Compound; Space group; Method; Result
orthorhombic Sn3PbTe3Se; Amm2, orthorhombic; r2SCAN; "cell volume V 514.4 Å³; number of atoms in the cell 16; volume per atom 32.15 Å³"
NbS4; P-1; r2SCAN+rVV10; volume of the conventional unit cell (10 atoms) 215.3 Å³
cubic Cr2CsCl6; Fd-3m, cubic; PBE; "unit cell volume 2039 Å³; number of atoms in the cell 72"
triclinic BaPb2PF11; P-1, triclinic; r2SCAN+rVV10; cell volume V (15 atoms) 210.0 Å³
hexagonal Zr6GeSi; P-6m2, hexagonal; PBEsol; "volume of the unit cell 155.3 Å³; number of formula units Z 1"
2H-Si0.5Ge0.5; -; PBEsol; "unit cell volume (4 atoms) 85.70 Å³; volume per atom 21.42 Å³"
CuInCr4S8; F-43m; r2SCAN; "conventional cell volume 1022 Å³; number of atoms in the cell 56"
orthorhombic AgNb5; Cmmm, orthorhombic; PET-MAD-S 1.6 (machine-learned potential); "volume of the unit cell (12 atoms) 215.0 Å³; volume per atom 17.92 Å³"
tetragonal Ir2BaAs2; I4/mmm, tetragonal; r2SCAN; "volume of the conventional unit cell (Z = 2) 215.0 Å³; volume per atom 21.50 Å³"
cubic MgTe; F-43m, cubic; SG4; "unit cell volume 265.9 Å³; number of formula units Z 4"
orthorhombic Ga3AlPBi3; Amm2, orthorhombic; r2SCAN; "unit cell volume 463.0 Å³; number of formula units Z 2"
hexagonal RhSrAs; P63/mmc, hexagonal; PET-OMat-S (machine-learned potential); cell volume V (Z = 2) 142.7 Å³